[HSE06 with spin–orbit coupling] In0.75Ga0.25As/In0.5Ga0.5As0.5P0.5 on In0.5Al0.5As(001): electron barrier from the first layer into the second = 0.384 eV, hole barrier from the first layer into the second = 0.199 eV, theoretical first layer's gap = 0.450 eV, theoretical second layer's gap = 1.03 eV
[a dielectric-dependent hybrid with spin–orbit coupling] junction between β-Al0.25In0.25Ga1.5O3 and β-Ga2O3, strained to β-Al0.25In0.25Ga1.5O3 (001): electron barrier from the first layer into the second = -0.038 eV, theoretical first layer's gap = 4.929 eV, theoretical second layer's gap = 4.896 eV
[HSE06 with spin–orbit coupling] junction between MgZnO (Mg content 25%) and ZnO, strained to GaN (10−10): electron barrier from the first layer into the second = -0.318 eV, theoretical first layer's gap = 3.03 eV, theoretical second layer's gap = 2.47 eV
[HSE06 with spin–orbit coupling] In0.0625Al0.5625Ga0.375N/In0.125Al0.4375Ga0.4375N on GaN(0001): electron barrier from the first layer into the second = -0.334 eV, theoretical first layer's gap = 3.946 eV, theoretical second layer's gap = 3.548 eV
[HSE06 with spin–orbit coupling] junction between SiGe (Ge content 71.875%) and SiGe (Ge content 50%), strained to Si (001): electron barrier from the first layer into the second = -0.0816 eV, hole barrier from the first layer into the second = 0.232 eV, theoretical first layer's gap = 0.630 eV, theoretical second layer's gap = 0.781 eV
[a dielectric-dependent hybrid with spin–orbit coupling] Ba0.5Pb0.5SnO3/LaLuO3 on Ba0.5Pb0.5SnO3(001) (remark: this method failed a lab check: barrier for electrons): electron barrier from the first layer into the second = 4.005 eV
[HSE06 with spin–orbit coupling] junction between In0.1875Ga0.8125As0.0625Sb0.9375 and InAs, strained to GaSb (001): electron barrier from the first layer into the second = -0.721 eV, hole barrier from the first layer into the second = 0.603 eV, theoretical first layer's gap = 0.380 eV, theoretical second layer's gap = 0.263 eV
[a dielectric-dependent hybrid with spin–orbit coupling] junction between YAl0.25Lu0.75O3 and LaGa0.5Sc0.5O3, strained to SrTiO3 (001) (remark: this method failed a lab check: barrier for electrons): electron barrier from the first layer into the second = -0.044 eV
[HSE06 with spin–orbit coupling] InAs0.625Sb0.375/InAs on GaSb(001) (remark: a layer has next to no gap): electron barrier from the first layer into the second = -0.164 eV, hole barrier from the first layer into the second = 0.405 eV, theoretical first layer's gap = 0.022 eV, theoretical second layer's gap = 0.263 eV
[HSE06 with spin–orbit coupling] junction between InGaAs (In content 31.25%) and InGaAs (In content 18.75%), strained to In0.3125Ga0.6875As (001): electron barrier from the first layer into the second = 0.0911 eV, hole barrier from the first layer into the second = -0.0196 eV, theoretical first layer's gap = 0.793 eV, theoretical second layer's gap = 0.865 eV
[a dielectric-dependent hybrid with spin–orbit coupling] junction between β-(Al0.25Ga0.75)2O3 and β-AlGaO3, strained to β-AlGaO3 (−201): electron barrier from the first layer into the second = 0.518 eV, theoretical first layer's gap = 5.650 eV, theoretical second layer's gap = 6.335 eV
[a dielectric-dependent hybrid with spin–orbit coupling] junction between YScO3 and LaGaO3, strained to SrTiO3 (001) (remark: this method failed a lab check: barrier for electrons): electron barrier from the first layer into the second = -1.107 eV
[HSE06 with spin–orbit coupling] junction between In0.5Al0.0625Ga0.4375As0.75P0.25 and In0.3125Al0.125Ga0.5625As0.9375P0.0625, strained to InP (001): electron barrier from the first layer into the second = 0.016 eV, hole barrier from the first layer into the second = -0.088 eV, theoretical first layer's gap = 0.917 eV, theoretical second layer's gap = 0.845 eV
[HSE06 with spin–orbit coupling] junction between Ge and AlGaAs (Al content 68.75%), strained to Ge (110) (remark: this method failed a lab check: barrier for electrons): electron barrier from the first layer into the second = 0.189 eV
[HSE06 with spin–orbit coupling] InAs/GaSb on GaSb(001): electron barrier from the first layer into the second = 0.881 eV, hole barrier from the first layer into the second = -0.555 eV, theoretical first layer's gap = 0.263 eV, theoretical second layer's gap = 0.589 eV; vs experiment: the interface of GaSb with InAs: valence band offset 0.51 eV (GaSb's edge is the higher, broken-gap lineup; from measured gap break plus InAs gap); the interface of InAs with GaSb: conduction band offset 0.88 eV (GaSb's edge is the higher, 300 K)
[HSE06 with spin–orbit coupling] GaAs/Al0.75Ga0.25As on GaAs(110): electron barrier from the first layer into the second = 0.219 eV, hole barrier from the first layer into the second = 0.431 eV, theoretical first layer's gap = 1.304 eV, theoretical second layer's gap = 1.954 eV